Computed values

With r2SCANh, we obtain for NaTaO3 (R-3c) a unit cell volume (hexagonal axes) of 352.2 Å³, a number of atoms in the cell of 30 and a volume per atom of 11.74 Å³.
Calculations on BiGa2N3 (P3m1) with MACE-MPA-0+D3(BJ) (machine-learned potential) yield a unit-cell volume (Z = 2) of 166.0 Å³.
Calculations on AlIn3P2O10 (P1) with r²SCAN yield a volume of the unit cell (16 atoms) of 198.3 Å³.
Calculations on Bi2Hg3S2Cl8 (C2/m) with vdW-DF-cx yield a cell volume V of 794.1 Å³, a number of atoms in the cell of 30 and a volume per atom of 26.47 Å³.
With PBEsol, we obtain for Ti3SnC (Pm-3m) a cell volume V of 73.88 Å³ and a number of formula units Z of 1.
With PBEsol, we obtain for Rb2PtS2 (Immm) a cell volume V (10 atoms) of 256.3 Å³ and a volume per atom of 25.63 Å³.
Calculations on Na4ZnAs2 (R-3m) with r2SCAN+rVV10 yield a unit cell volume (hexagonal axes, Z = 3) of 552.5 Å³ and a volume per atom of 26.31 Å³.
With PBEsol, we obtain for La4PdAuSn8 (Cm) a cell volume of 745.0 Å³ and a number of formula units Z of 2.
Calculations on Ta2S5 (Cmmm) with PBE yield a unit cell volume (14 atoms) of 346.0 Å³.
With r2SCAN+rVV10, we obtain for HClO (P2_12_12_1) a cell volume (Z = 4) of 221.3 Å³ and a volume per atom of 18.44 Å³.
Calculations on AgInSe2 (C2/m) with r²SCAN yield a cell volume (8 atoms) of 180.6 Å³.
Calculations on MgHg3S2Te2 (Amm2) with r²SCAN yield a cell volume V of 477.8 Å³ and a number of formula units Z of 2.
Calculations on SrGa2S4 (Fddd) with r²SCAN yield a cell volume V of 5311 Å³ and a number of formula units Z of 32.
Calculations on Co (Fm-3m) with AM05 yield a volume of the unit cell (4 atoms) of 41.25 Å³.
With MACE-MPA-0 (machine-learned potential), we obtain for Co2PtSi6 (Immm) a unit-cell volume of 251.5 Å³, a number of atoms in the cell of 18 and a volume per atom of 13.97 Å³.
With r²SCAN, we obtain for VPt2N (R3m) a unit cell volume (hexagonal axes) of 580.3 Å³ and a number of atoms in the cell of 48.
With PET-OMAD-S (machine-learned potential), we obtain for Cs2CuAlCl6 (P4/mmm) a unit cell volume (Z = 1) of 249.9 Å³ and a volume per atom of 24.99 Å³.
Calculations on ScPtCuGa (F-43m) with r²SCAN yield a cell volume (16 atoms) of 246.0 Å³.
With PET-OMAD-S (machine-learned potential), we obtain for KNaSe (F-43m) a cell volume of 380.4 Å³, a number of atoms in the cell of 12 and a volume per atom of 31.70 Å³.
With PBEsol, we obtain for ordered Cd0.5Mg0.5S (Pmn2_1) a unit cell volume (8 atoms) of 188.7 Å³ and a volume per atom of 23.58 Å³.
With PBEsol, we obtain for V3PdCu3Mg (P4mm) a unit cell volume of 106.0 Å³, a number of formula units Z of 1 and a volume per atom of 13.25 Å³.
Calculations on AuInGa (F-43m) with r2SCAN+rVV10 yield a volume of the unit cell of 253.4 Å³, a number of formula units Z of 4 and a volume per atom of 21.12 Å³.
With PBEsol, we obtain for ordered CdSe0.5S0.5 (P-4m2) a unit cell volume of 105.9 Å³ and a number of atoms in the cell of 4.
Calculations on GdFeIn12Se21 (P1) with r2SCAN+rVV10 yield a volume of the conventional unit cell (Z = 1) of 921.9 Å³.